Computed values

compound  space group  method  remark  result
RbNa5Be8O11  P-1  DFT-r2SCAN  -  vibrational entropy (50 K) 30 J/(mol K); vibrational entropy (100 K) 108 J/(mol K); vibrational entropy (200 K) 270 J/(mol K); vibrational entropy (298 K) 415 J/(mol K); vibrational entropy (600 K) 755 J/(mol K); vibrational entropy (1000 K) 1048 J/(mol K)
CaTiBi3  Pbcm, orthorhombic  r2SCAN+rVV10  -  energy above hull 40 meV/atom; cohesive energy 3.43 eV/atom; states at Fermi level 0.46 per eV per atom; unenhanced Sommerfeld coefficient 5.45 mJ/(mol K²); density 8.45 g/cm³; formation energy with spin-orbit coupling -0.463 eV/atom
SrTm2O4  Pnma, orthorhombic  r2SCAN, quasi-harmonic to first order, at constant pressure, with the electrons' part, if any  -  heat capacity at constant pressure at 300 K by r2SCAN 147.7 J/(mol K)
amorphous Si-Se-Ge (34 at.% Se and 31 at.% Ge, balance Si)  -  r2SCAN+rVV10  a learned potential made the glass  vibrational entropy at 300 K 3.81 k_B per atom; zero-point energy 39.9 meV/atom